First-principles data

PET-OMat-S+D3(BJ) (machine-learned potential) gives an atomically thin sheet of bismuth vanadium carbide BiVC2 (P6_3mc) (number of layers: 1) a cleaving energy of 0.63 J/m2.
PET-OMat-S+D3(BJ) (machine-learned potential) predicts that an atomically thin sheet of BiSbTe3 (P2/m) (number of layers: 1) has a cleaving energy of 0.39 J/m2.
PBE+D3(BJ) predicts that an atomically thin sheet of HfSSe (P2/m) (3 ML) has a cleaving energy of 0.43 J/m2.
PBE+D3(BJ) predicts that an atomically thin sheet of Bi2InSbTe6 (Cm) (2 ML) has a cleaving energy of 0.46 J/m2.
r2SCAN+rVV10 gives an atomically thin sheet of Th2SeS5 (Pm) (number of layers: 1) a cleaving energy of 0.27 J/m2.
PET-MAD-S 1.6+D3(BJ) (machine-learned potential) predicts that a sheet of ZrMo2O8 (P-3m1) (2 layers) has a cleaving energy of 0.50 J/m2.
PBE+D3(BJ) predicts that a sheet of Sb2Se3 (Pnma) (2 layers) has a cleaving energy of 0.55 J/m2.
PET-OMat-S+D3(BJ) (machine-learned potential) predicts that a sheet of Hg3AsSe3SI (P63mc) (3 layers) has a cleaving energy of 0.45 J/m2.